DFT results

| Crystal | Symmetry | Method | Result |
|---|---|---|---|
| Cu8FeAl15O32 | C2/m | r²SCAN+U | magnetic moment 0.00 μB per formula unit |
| NbRuCoAl | Pmmm | DFT-LDA | total magnetic moment 0.35 μB/formula unit |